We ran r2SCAN+rVV10 on Hg3BeSe4 in I-42m and found that its formation energy is -0.39 eV atom⁻¹.
We ran r²SCAN on ZrNH in P6̄2m and found that its formation energy is -1.36 eV atom⁻¹.
When C₁₀H₂₂Br₂N₄O₂ in P1̄ is calculated with r2SCAN+rVV10, the formation energy is -0.33 eV atom⁻¹.
We ran HSE06 on ZrWO4 in Pc (remark: doubtful: it includes the strain energy of another functional's geometry) and found that its formation energy is -2.50 eV atom⁻¹.
We ran optPBE-vdW on ZnGa2PbN4 in Pmm2 and found that its formation energy is -0.02 eV atom⁻¹.
When Pr2Ni3Ga in R-3m is calculated with PBEsol, the formation energy is -0.34 eV atom⁻¹.
When Pd₃MnTc₂ in P6̄2m is calculated with r²SCAN, the formation energy is 0.02 eV atom⁻¹.
We ran r²SCAN on Ni₂FeLa₆ in P2₁/c and found that its formation energy is -0.01 eV atom⁻¹.
When MoSr₃NaO₆ in C2/c is calculated with r2SCAN+U, the formation energy is -2.71 eV atom⁻¹.
We ran r²SCAN on LiZr3TaN6 in Fdd2 and found that its formation energy is -1.51 eV atom⁻¹.
When Al₅NP₄ in Imm2 is calculated with r²SCAN, the formation energy is -0.78 eV atom⁻¹.
We ran r2SCAN+U+rVV10 on Ta₂CuF₁₂ in P1̄ and found that its formation energy is -3.17 eV atom⁻¹.
We ran r2SCAN+rVV10 on Sr₄SeS₃ in C2/m and found that its formation energy is -2.46 eV atom⁻¹.
We ran r2SCAN+rVV10 on TaTe in P6̄m2 and found that its formation energy is 0.16 eV atom⁻¹.
We ran r2SCAN+D3(BJ) on ZnSr₂Te₂F₂ in P4̄m2 (remark: doubtful: it includes the strain energy of another functional's geometry) and found that its formation energy is -2.56 eV atom⁻¹.
When Sn₂CaO₃ in Pnma is calculated with r2SCAN+rVV10, the formation energy is -2.04 eV atom⁻¹.